DFT results

PET-OMat-S (machine-learned potential) gives BaMnGe (barium manganese germanide) [No. 129] (ε_biax = -1% in the (100) plane) a wavenumber of the lowest-lying optical phonon at the Brillouin zone centre (negative if imaginary) of 53.02 cm⁻¹.

PET-OMAD-S (machine-learned potential) predicts that ZrGaAl2 intermetallic [No. 139] (remark: without LO-TO splitting) has a maximum zone-center phonon frequency (no LO-TO splitting) of 299 cm⁻¹.

r2SCAN+U gives FrMnP4O12 [No. 4] an average volume per atom of 15 Å3/atom.

r2SCAN gives Ni3VTe4 [P-43m] a bare Drude plasma energy of 2.30 eV, a ħω of the lowest plasmon of 17.64 eV, a percentage of solar radiation absorbed by an opaque slab of 55 %, a luminous transmittance of a 10 nm thick film of 42 % and a mean imaginary dielectric constant ε₂ due to interband transitions at wavelengths of 800 to 2500 nm of 20.

r2SCAN+rVV10 predicts that L-Mg2NF (001)/tetragonal InGaAs2 (001) [zincblende (100)] has a shortest nearest-neighbour distance across the interface of 1.99 angstrom.

r2SCAN+rVV10 gives amorphous Zr54Y46 oxynitride with 5% N (remark: a learned potential made the glass) a mass density (ρ) of 5.249 g/cm³, a modulus of elasticity in tension of 126.157 GPa, a cation coordination number (mean) of 6.291, an average bond length d_avg of 2.211 angstrom and a ΔE_form of -3.641 eV atom⁻¹.

r2SCANh predicts that GdIn31O48 (gadolinium indium oxide) [No. 148] has a calculated density of 7.13 g/cm³ and a decomposition energy (negative if stable) of 7 meV per atom.

r2SCAN with HSE06 band edges predicts that La on Ca's site in Ca4GeP4 [P42/nmc] (in the growth that favours it most) (remark: further charges may be stable) has a defect formation energy ΔHD,q (q = +1, EF = EV) of -0.23 eV and a defect formation energy ΔHD,q (q = 0, EF = EV) of 0.55 eV.

r2SCAN+U gives Cs2RbV3F12 (cesium rubidium vanadium fluoride) [No. 2] (remark: without LO-TO splitting) a maximum zone-center phonon frequency (no LO-TO splitting) of 584 cm⁻¹.

r2SCAN+rVV10 gives GdI (gadolinium iodide) [No. 166] a saturation magnetization of 1.29 T and a DOS spin polarization at EF of -57 %.

r2SCAN gives CsRbMgF4 [I4mm] an electron effective mass of 0.51 mₑ.

r2SCAN predicts that Hf2W2C3 (hafnium tungsten carbide) [No. 12] has an average volume per atom of 13 Å3/atom.

r2SCAN+U gives NaNi2CoF8 (sodium nickel cobalt fluoride) [No. 65] an effective mass of holes in the a direction of 12 mₑ and a hole effective mass along the b axis of 20 mₑ.

optB88-vdW gives ZrTi2Pt3GeSi2 [No. 8] (remark: doubtful: it includes the strain energy of another functional's geometry) a formation energy referenced to the Imm2 phases of Ti3Pt3GeSi2 and Zr3Pt3GeSi2 of 9.653 meV per atom.

r2SCAN predicts that the (120) surface of Cd5TeS4 [No. 82] has a surface IP of 6.0 eV.

r2SCAN with HSE06 band edges predicts that chlorine replacing oxygen in SrSc2(SeO3)4 [No. 2] (most favourable growth environment for this defect, position 2i, (x, y, z) = (0.15, 0.65, 0.9)) has a defect formation energy ΔHD,q (q = +1, EF = EV) of -0.83 eV, a defect formation energy ΔHD,q (q = 0, EF = EV) of 1.99 eV and a defect formation energy ΔHD,q (q = -1, EF = EV) of 5.16 eV.

r2SCAN predicts that Y2IrIn intermetallic [No. 123] (remark: doubtful) has an electronic DOS in a window of about ±0.2 eV centered on the Fermi energy of 0.417 states/eV per atom.

r2SCAN with HSE06 band edges predicts that the crystalline Mo/a-Al2O3 interface, with 2 O/nm² at the interface (remark: a learned potential made the glass; doubtful) has a hole barrier height of 4.149 eV.

HSE06 predicts that Ca2Pd2Li intermetallic [No. 71] has a theoretical band-gap energy of 0.0 eV.

r2SCAN+rVV10 predicts that glassy silicon lithium aluminum oxide (Li/(Si+Li+Al) = 0.21, Al/(Si+Li+Al) = 0.17) (remark: a learned potential made the glass) has a mass density (ρ) of 2.334 g/cm³, a modulus of elasticity in tension of 65.049 GPa, a cation coordination number (mean) of 3.966, an average bond length d_avg of 1.727 angstrom and a ΔE_form of -2.948 eV atom⁻¹.

r2SCAN gives MgNbF6 (magnesium niobium fluoride) [No. 12] an EFG tensor eigenvalue Vzz for Mg of -0.34 ×10²¹ V/m², a Mg quadrupolar asymmetry parameter ηQ of 0.17, a size of the Mg NMR quadrupolar coupling CQ of 1.63 MHz, a highest-frequency Mg NQR line of 0.485 MHz, an EFG tensor eigenvalue Vzz for Nb of -12.5 ×10²¹ V/m² and a Nb quadrupolar asymmetry parameter ηQ of 0.82.

r2SCAN+rVV10 with HSE06 band edges gives hexagonal WN (0001) on orthorhombic BaCO3 (100) (remark: this method failed a lab check: a barrier's change between two metals on one substrate) an electron barrier height of 2.57 eV and a hole barrier height of 3.70 eV.

r2SCAN predicts that LaNiAsN [No. 129] has an As 4s orbital occupancy per atom of 1.4, a normalized first moment of the occupied As 4s projected density of states about EF of -11.94 eV, an As 4p orbital occupancy per atom of 3.3, a normalized first moment of the occupied As 4p projected density of states about EF of -4.90 eV, a N 2p orbital occupancy per atom of 3.9 and a normalized first moment of the occupied N 2p projected density of states about EF of -3.72 eV.

HISS+SOC gives YGaOSe2 [No. 129] a theoretical band-gap energy of 2.0 eV.